Calculated properties

| compound | space group | theory | result |
|---|---|---|---|
| Al3PAs2 | #156 | DFT (PBE) | unit cell volume (Z = 2) 271.3 Å³; volume per atom 22.61 Å³ |
| Zr9N10 | P63/mmc | DFT (PBEsol) | unit cell volume 453.3 Å³; number of atoms in the cell 38 |
| ordered Ga0.75Al0.25Sb0.5As0.5 | #115 | SevenNet-l3i5 (machine-learned potential) | unit cell volume (8 atoms) 214.3 Å³ |
| intermetallic MgYAg | #189 | MACE-MPA-0 (machine-learned potential) | unit cell volume 214.9 Å³; number of formula units Z 3 |
| Hg5S4Te | I-4m2 | r2SCAN meta-GGA | unit cell volume 555.8 Å³; number of formula units Z 2 |
| intermetallic SrLa3MgIn3 | #160 | DFT (PBEsol) | unit cell volume (hexagonal axes) 728.0 Å³; number of formula units Z 3; volume per atom 30.33 Å³ |
| Nb2VAu2 | I4/mmm | r2SCAN meta-GGA | unit cell volume 167.9 Å³; number of atoms in the cell 10 |
| Cu2BeGeTe4 | #121 | r2SCAN+rVV10 | unit cell volume 405.6 Å³; number of atoms in the cell 16; volume per atom 25.35 Å³ |
| intermetallic Au7Li | #139 | BEEF-vdW | unit cell volume (16 atoms) 288.6 Å³ |
| inverse perovskite LiSrH3 | #221 | r2SCAN+rVV10 | unit cell volume 54.05 Å³; number of atoms in the cell 5; volume per atom 10.81 Å³ |
| Al4NAs3 | #38 | r2SCAN+D3(BJ) | unit cell volume 302.6 Å³; number of formula units Z 2 |
| cubic spinel ZnIn2O4 | - | DFT (PBE) | unit cell volume (56 atoms) 736.9 Å³; volume per atom 13.16 Å³ |
| Rb4PaNp3O12 (rubidium protactinium neptunium oxide) | #12 | r2SCAN meta-GGA | unit cell volume (Z = 2) 656.0 Å³; volume per atom 16.40 Å³ |
| Ba2Al4Si3Ge | P-4m2 | HSE06 hybrid DFT | unit cell volume 220.7 Å³; number of formula units Z 1 |
| rock-salt InSe | - | DFT (PBEsol) | unit cell volume (Z = 4) 196.1 Å³ |
| PaB2 (protactinium boride) | #191 | r2SCAN meta-GGA | unit cell volume 35.91 Å³; number of atoms in the cell 3 |
| 24R-SiC | - | HSE06 hybrid DFT | unit cell volume (hexagonal axes, Z = 24) 493.4 Å³ |
| RbTlSnF6 | P-31c | r2SCAN meta-GGA | unit cell volume (18 atoms) 336.4 Å³; volume per atom 18.69 Å³ |
| intermetallic PdAg | #221 | OFR2 | unit cell volume (Z = 1) 31.49 Å³ |
| intermetallic BaIrRh | #74 | DFT (PBEsol) | unit cell volume (12 atoms) 235.2 Å³; volume per atom 19.60 Å³ |
| SrIr2Si2 (strontium iridium silicide) | #139 | r2SCAN meta-GGA | unit cell volume (10 atoms) 178.3 Å³ |
| NbNiSi2 | P4/nmm | r2SCAN meta-GGA | unit cell volume 109.8 Å³; number of formula units Z 2 |
| Sm5Zn | C2/m | r2SCAN meta-GGA | unit cell volume (12 atoms) 368.4 Å³ |
| ordered Tl2PtSTe0.5Se0.5 | #8 | PET-OMAD-S (machine-learned potential) | unit cell volume 508.1 Å³; number of atoms in the cell 20 |